Calculated properties

When Ga1 Hf1 Pt6 (P4/mmm, no. 123) is calculated with SevenNet-l3i5 (machine-learned potential), the volume of the conventional unit cell (8 atoms) is 127.4 Å³ and the volume per atom is 15.93 Å³.
When zinc fluorozirconate (R-3, no. 148) is calculated with r2SCAN, the cell volume (hexagonal axes) is 352.1 Å³ and the number of atoms in the cell is 24.
When As5 Ga3 In3 N1 (Pm, no. 6) is calculated with MS2, the volume of the unit cell is 277.4 Å³, the number of formula units Z is 1 and the volume per atom is 23.12 Å³.
When rubidium hexafluorohafnate(IV) (P-3m1, no. 164) is calculated with r2SCAN+rVV10, the unit cell volume is 148.7 Å³ and the number of atoms in the cell is 9.
When erbium orthotantalate (I-4m2, no. 119) is calculated with PET-OMat-S (machine-learned potential), the unit cell volume is 177.0 Å³ and the number of formula units Z is 2.
When Al3 Lu1 O6 (R3, no. 146) is calculated with MACE-MPA-0 (machine-learned potential), the unit-cell volume (hexagonal axes) is 292.5 Å³ and the number of formula units Z is 3.
We ran SevenNet-0 (machine-learned potential) on Hf2 Pd1 (I4/mmm, no. 139) and found that its unit cell volume is 117.4 Å³, its number of atoms in the cell is 6 and its volume per atom is 19.57 Å³.
We ran r2SCAN+rVV10 on silicon dioxide (I-4m2, no. 119) and found that its conventional cell volume is 371.5 Å³ and its number of atoms in the cell is 24.
We ran r2SCAN on CaRhAs (Pnma) and found that its volume of the unit cell (12 atoms) is 224.8 Å³.
When Sn2GeSi5 (P-42m) is calculated with PET-MAD-S 1.6 (machine-learned potential), the volume of the unit cell is 191.1 Å³ and the number of formula units Z is 1.
We ran PBEsol on Re1 S4 Sn1 (Pmma, no. 51) (remark: doubtful: the cells may differ in a second way, such as a distortion that only some of them made, so their differences needn't come from the stated change) and found that its unit cell volume is 235.2 Å³ and its number of formula units Z is 2.
When ordered CsI1.5Br0.5 (C2/m, no. 12) is calculated with r2SCAN+rVV10, the unit cell volume (12 atoms) is 529.9 Å³.
We ran PBEsol on Ge1 Ni2 Si1 (Pmc2_1, no. 26) and found that its cell volume V is 99.80 Å³ and its number of formula units Z is 2.
We ran r2SCAN on GaAlPAs (Pmm2) and found that its unit cell volume (4 atoms) is 86.25 Å³.
We ran r2SCAN on Ba2 Cl4 O4 (Pmn2_1, no. 31) and found that its volume of the unit cell (Z = 2) is 443.0 Å³ and its volume per atom is 22.15 Å³.
We ran r2SCAN on Be2 Bi3 P1 Si2 (C2, no. 5) and found that its unit cell volume (16 atoms) is 386.4 Å³.
We ran SevenNet-0 (machine-learned potential) on ordered In0.5Ga0.5Sb (P4/mmm, no. 123) and found that its unit cell volume (4 atoms) is 107.6 Å³.
We ran PBE+U on B1 Ho1 Mn1 O4 (Pmc2_1, no. 26) and found that its conventional cell volume (28 atoms) is 343.0 Å³.
When Gd1 Ru2 Sb1 (Fm-3m, no. 225) is calculated with r2SCAN, the cell volume V (16 atoms) is 285.0 Å³.
When F7 In3 Si1 (Cm, no. 8) is calculated with r2SCAN+rVV10, the conventional cell volume (Z = 2) is 366.3 Å³ and the volume per atom is 16.65 Å³.
We ran r2SCAN+rVV10 on Nb1 Ti1 (Cmmm, no. 65) and found that its unit cell volume is 69.47 Å³ and its number of formula units Z is 2.
When As2 Co1 O7 Rb2 (P-42_1m, no. 113) is calculated with r2SCAN+U, the conventional cell volume (24 atoms) is 419.8 Å³.
When Al2 S2 Se1 (Cc, no. 9) is calculated with r2SCAN (remark: doubtful: two programs disagree under PBEsol), the cell volume V is 465.9 Å³ and the number of formula units Z is 4.
We ran r2SCAN on La1 Si1 Zn1 (I-4m2, no. 119) and found that its cell volume V (12 atoms) is 268.6 Å³ and its volume per atom is 22.38 Å³.